DFT results

Task: estimate the r²SCAN result for CuGeSiP$_{3}$ (space group Cm).
Answer: total spin moment per formula unit 0.00 μB

Q: What does rev-vdW-DF2 give for Ba2RhPd (space group P63/mmc) (remark: the magnetic order is undecided)?
A: The total spin moment per formula unit is 0.4 μB.